Calculated properties

PBEsol+DMFT gives the (0001) surface of Co2Sn3 (P63/mmc) (6.3 Å film) an electronic heat capacity coefficient γ of 9.150 mJ/(mol K²).

PBEsol+DMFT predicts that Ir7 Rh1 (No. 225) has an electronic heat capacity coefficient γ of 21.040 mJ/(mol K²).

DFT-r2SCAN gives Hf1 Mg1 O3 (No. 161) a lowest optical phonon at the zone centre (negative if imaginary) of 162.5 cm⁻¹, a mean linear thermal expansion coefficient at 300 K of 6.877 10⁻⁶/K, a mean Grüneisen parameter at 300 K of 1.318, a heat capacity at constant pressure at 300 K of 94.90 J/(mol K) and an entropy at 298.15 K of 86.00 J/(mol K).

DFT-r2SCAN predicts that Hf3RhN (Cmcm) has an energy above hull of 0.0 meV/atom, a cohesive energy of 7.09 eV/atom, a states at Fermi level of 0.43 per eV per atom, an unenhanced Sommerfeld coefficient of 5.10 mJ/(mol K²), a density of 13.35 g/cm³ and a formation energy with spin-orbit coupling of -1.228 eV/atom.

DFT-r2SCAN gives Li2BaCu2P2 (R-3m) an energy above hull of 0.0 meV/atom, a cohesive energy of 3.58 eV/atom, a states at Fermi level of 0.15 per eV per atom, an unenhanced Sommerfeld coefficient of 2.52 mJ/(mol K²) and a density of 4.64 g/cm³.

a learned potential, harmonic, on a structure that the potential relaxed and DFT didn't predicts that Mo5 O12 (No. 60) has a ratio of the lowest phonon gap's upper edge to its lower (1 if there is no gap) by a learned potential of 1.04, a zero-point energy by a learned potential of 71.2 meV per atom and a vibrational entropy at 298 K by a learned potential of 362 J/(mol K).

PBEsol+DMFT predicts that Mo1 Si2 Ta3 (No. 42) has an electronic heat capacity coefficient γ of 12.360 mJ/(mol K²).

PET-OMAD-S (machine-learned potential) predicts that Al1 Ga1 In1 N3 (No. 8) has a lowest optical phonon at the zone centre (negative if imaginary) of 129.4 cm⁻¹, a mean linear thermal expansion coefficient at 300 K of 3.545 10⁻⁶/K, a mean Grüneisen parameter at 300 K of 0.740, a heat capacity at constant pressure at 300 K of 106.92 J/(mol K) and an entropy at 298.15 K of 103.32 J/(mol K).

PET-OMAD-S (machine-learned potential) gives WC-type MoP a lowest optical phonon at the zone centre (negative if imaginary) of 394.6 cm⁻¹, a mean linear thermal expansion coefficient at 300 K of 6.389 10⁻⁶/K, a thermal expansion coefficient across the c axis at 300 K of 8.634 10⁻⁶/K, a thermal expansion coefficient along the c axis at 300 K of 1.900 10⁻⁶/K, a mean Grüneisen parameter at 300 K of 1.621 and a heat capacity at constant pressure at 300 K of 42.66 J/(mol K).

DFT-r2SCAN predicts that Pt1 Sr2 (No. 225) has an energy above hull of 0.0 meV/atom, a cohesive energy of 3.80 eV/atom, a states at Fermi level of 0.10 per eV per atom, an unenhanced Sommerfeld coefficient of 0.72 mJ/(mol K²), a density of 6.19 g/cm³ and a formation energy with spin-orbit coupling of -0.676 eV/atom.

DFT-r2SCAN gives Cu1 Pt4 Sb3 Y2 (No. 115) an energy above hull of 182 meV/atom, a cohesive energy of 5.03 eV/atom, a states at Fermi level of 0.45 per eV per atom, an unenhanced Sommerfeld coefficient of 10.6 mJ/(mol K²), a density of 11.12 g/cm³ and a formation energy with spin-orbit coupling of -0.750 eV/atom.

DFT-r2SCAN predicts that Mn3Pd3Au2 (Pmmm) has an energy above hull of 21 meV/atom, a cohesive energy of 4.03 eV/atom, a states at Fermi level of 0.21 per eV per atom, an unenhanced Sommerfeld coefficient of 3.92 mJ/(mol K²), a density of 11.77 g/cm³ and a formation energy with spin-orbit coupling of -0.440 eV/atom.

PBEsol+DMFT predicts that PtTi (P4/mmm) has an electronic heat capacity coefficient γ of 5.966 mJ/(mol K²).

DFT-r2SCAN gives O1 Pt1 Ti3 (No. 140) an energy above hull of 0.0 meV/atom, a cohesive energy of 6.15 eV/atom, a states at Fermi level of 0.71 per eV per atom, an unenhanced Sommerfeld coefficient of 8.35 mJ/(mol K²), a density of 8.67 g/cm³ and a formation energy with spin-orbit coupling of -1.636 eV/atom.

DFT-r2SCAN gives Ru1 Ta3 (No. 223) an energy above hull of 15 meV/atom, a cohesive energy of 7.84 eV/atom, a states at Fermi level of 0.64 per eV per atom, an unenhanced Sommerfeld coefficient of 6.04 mJ/(mol K²), a density of 15.8 g/cm³ and a formation energy with spin-orbit coupling of -0.302 eV/atom.

DFT-r2SCAN predicts that NiIrGa (C2/m) has an energy above hull of 17 meV/atom, a cohesive energy of 5.18 eV/atom, a states at Fermi level of 0.45 per eV per atom, an unenhanced Sommerfeld coefficient of 3.18 mJ/(mol K²), a density of 13.77 g/cm³ and a formation energy with spin-orbit coupling of -0.297 eV/atom.

DFT-r2SCAN gives Al1 Ca1 Mg30 O32 (No. 123) an energy above hull of 57 meV/atom, a cohesive energy of 5.23 eV/atom, a states at Fermi level of 0.03 per eV per atom, an unenhanced Sommerfeld coefficient of 3.8 mJ/(mol K²) and a density of 3.56 g/cm³.

PBEsol+DMFT gives the Mg2 Ni1 Rh1 Sb2(010) surface (No. 72) (6.2 Å film) an electronic heat capacity coefficient γ of 18.726 mJ/(mol K²).

PBEsol+DMFT predicts that Zr2RuPt3Si4 (P-4m2) (at 15 GPa) has an electronic heat capacity coefficient γ of 7.66 mJ/(mol K²).

r²SCAN+rVV10 predicts that Cr1 Se4 Te1 (No. 12) has an energy above hull of 19 meV/atom, a cohesive energy of 3.18 eV/atom, a states at Fermi level of 0.15 per eV per atom, an unenhanced Sommerfeld coefficient of 2.10 mJ/(mol K²), a density of 5.67 g/cm³ and a formation energy with spin-orbit coupling of -0.330 eV/atom.

DFT-r2SCAN predicts that Al1 Li1 Pt2 Sr2 (No. 72) has an energy above hull of 0.0 meV/atom, a cohesive energy of 4.18 eV/atom, a states at Fermi level of 0.32 per eV per atom, an unenhanced Sommerfeld coefficient of 4.56 mJ/(mol K²), a density of 7.17 g/cm³ and a formation energy with spin-orbit coupling of -0.798 eV/atom.

DFT-r2SCAN predicts that Al4 Ge2 Ni1 Y1 (No. 166) has an isochoric heat capacity (50 K) of 32.8 J/(mol K), an isochoric heat capacity (100 K) of 96.8 J/(mol K), an isochoric heat capacity (200 K) of 160.0 J/(mol K), an isochoric heat capacity (298 K) of 180.0 J/(mol K), an isochoric heat capacity (600 K) of 194.4 J/(mol K) and an isochoric heat capacity (1000 K) of 197.6 J/(mol K).

PBEsol+DMFT at 600 K with a fixed double counting predicts that TiV2In (Fm-3m) (double counting: fixed, bands: pbesol, kelvin: 600) has a magnetic ions' share of the states at the poorer edge of the gap by DMFT, taken as 0 if there is no gap or a wide band sets it of 0.00 % and an electronic heat capacity coefficient by DMFT of 36.8 mJ/(mol K²).

PBEsol+DMFT gives Au1 Pd1 Si2 Sr1 (No. 119) an electronic heat capacity coefficient γ of 4.780 mJ/(mol K²).

DFT-r2SCAN predicts that Ca1 Ge1 Rh1 Si2 (No. 107) has an energy above hull of 73 meV/atom, a cohesive energy of 4.77 eV/atom, a states at Fermi level of 0.37 per eV per atom, an unenhanced Sommerfeld coefficient of 4.40 mJ/(mol K²) and a density of 5.07 g/cm³.

DFT-r2SCAN predicts that EuCu6P2 (P4/mmm) has an energy above hull of 28 meV/atom, a cohesive energy of 3.97 eV/atom, a states at Fermi level of 0.36 per eV per atom, an unenhanced Sommerfeld coefficient of 7.74 mJ/(mol K²) and a density of 7.59 g/cm³.

r²SCAN+U gives Ag2 Cu1 F5 (No. 55) an energy above hull of 42 meV/atom, a states at Fermi level of 0.40 per eV per atom, an unenhanced Sommerfeld coefficient of 7.60 mJ/(mol K²) and a density of 6.40 g/cm³.

r²SCAN+rVV10 predicts that AgIn2SbTe2 (I-4m2) has a vibrational entropy (50 K) of 66.0 J/(mol K), a vibrational entropy (100 K) of 135.0 J/(mol K), a vibrational entropy (200 K) of 226.2 J/(mol K), a vibrational entropy (298 K) of 283.8 J/(mol K), a vibrational entropy (600 K) of 387.0 J/(mol K) and a vibrational entropy (1000 K) of 463.2 J/(mol K).

DFT-PBEsol gives O4 Si1 Sn1 (No. 65) a lowest optical phonon at the zone centre (negative if imaginary) of 134.1 cm⁻¹, a mean linear thermal expansion coefficient at 300 K of 4.322 10⁻⁶/K, a mean Grüneisen parameter at 300 K of 1.092, a heat capacity at constant pressure at 300 K of 102.60 J/(mol K) and an entropy at 298.15 K of 85.38 J/(mol K).

DFT-r2SCAN gives YCu2As2 (P-3m1) an energy above hull of 27 meV/atom, a cohesive energy of 4.25 eV/atom, a states at Fermi level of 0.44 per eV per atom, an unenhanced Sommerfeld coefficient of 5.15 mJ/(mol K²) and a density of 6.54 g/cm³.

DFT-r2SCAN predicts that Al5 Fe1 Rh4 (No. 123) has an energy above hull of 10 meV/atom, a cohesive energy of 5.41 eV/atom, a states at Fermi level of 0.23 per eV per atom, an unenhanced Sommerfeld coefficient of 5.5 mJ/(mol K²) and a density of 7.79 g/cm³.

PBEsol+DMFT gives Co4 Cu4 Ru1 (No. 139) an electronic heat capacity coefficient γ of 114.75 mJ/(mol K²).